Simulation summary

- vacancy-ordered double perovskite Rb₂TeCl₆ (Fm3̄m, No. 225): r2SCAN+rVV10 volume of the unit cell 1045 Å³, number of atoms in the cell 36
- MoSiN₂ (P3m1, No. 156): DFT-PBEsol unit cell volume 41.24 Å³, number of atoms in the cell 4, volume per atom 10.31 Å³
- PtPd2Ni3Si3 (Amm2): MACE-MPA-0 (machine-learned potential) unit cell volume (Z = 2) 229.7 Å³
- SnZr₃CGe₃ (P3m1, No. 156): MS-B86bl cell volume V (8 atoms) 166.8 Å³
- MgSnF₆ (Fm3̄m, No. 225): PBEsol+D3(BJ)-ATM unit cell volume 490.3 Å³, number of atoms in the cell 32
- InAlO3 (Pm-3m): DFT-r2SCAN unit cell volume (Z = 1) 49.29 Å³
- layered LiCrO₂ (R3̄m, No. 166): MACE-MPA-0 (machine-learned potential) (remark: not the ground state) volume of the conventional unit cell (hexagonal axes, 12 atoms) 111.1 Å³
- CdZnInOF₅ (Pc, No. 7): r2SCAN+rVV10 unit cell volume (18 atoms) 237.6 Å³, volume per atom 13.20 Å³
- NaPb2SbBr8 (P2/m): r2SCAN+rVV10 volume of the unit cell (12 atoms) 406.7 Å³, volume per atom 33.89 Å³
- Ag₄AuSnSb₂ (P4̄m2, No. 115): DFT-r2SCAN cell volume V 165.8 Å³, number of formula units Z 1
- W₂IrCu (I4/mmm, No. 139): DFT-r2SCAN unit cell volume 115.0 Å³, number of formula units Z 2
- ScTiRuFe (F4̄3m, No. 216): DFT-r2SCAN (remark: doubtful) unit-cell volume (Z = 4) 238.0 Å³
- AlIn₃SbN₃ (R3m, No. 160): PBE+D3 volume of the conventional unit cell (hexagonal axes, 24 atoms) 443.4 Å³, volume per atom 18.47 Å³
- BaZrNbSe₅ (P1, No. 1): DFT-r2SCAN unit cell volume (Z = 8) 1858 Å³, volume per atom 29.03 Å³
- Ni₂AuBi (Fm3̄m, No. 225): MACE-MPA-0 (machine-learned potential) unit cell volume 263.9 Å³, number of atoms in the cell 16, volume per atom 16.49 Å³
- RbBaBr3 (Pmmn): r2SCAN+rVV10 conventional cell volume 390.7 Å³, number of formula units Z 2
- ZnHgS₂ (P4̄m2, No. 115): DFT-PBE volume of the conventional unit cell 93.43 Å³, number of formula units Z 1, volume per atom 23.36 Å³
- simple cubic Sn: GFN1-xTB (tight binding) unit-cell volume (1 atom) 24.38 Å³
- Zr5Ga (P4/mmm): DFT-PBEsol cell volume V 126.0 Å³, number of formula units Z 1, volume per atom 21.00 Å³
- Rb3N (Pm-3m): WC unit-cell volume (4 atoms) 194.0 Å³
- Ag2Bi2SeSF4 (Amm2): DFT-r2SCAN unit-cell volume 414.1 Å³, number of atoms in the cell 20
- ScZrTaO₆ (P3̄1c, No. 163): TPSS volume of the unit cell 222.3 Å³, number of atoms in the cell 18, volume per atom 12.35 Å³
- TiSeO (P31): PET-MAD-S 1.6 (machine-learned potential) unit cell volume 219.1 Å³, number of atoms in the cell 9
- LiEu₂H₄ (I4/mmm, No. 139): DFT-r2SCAN unit cell volume (Z = 2) 175.7 Å³, volume per atom 12.55 Å³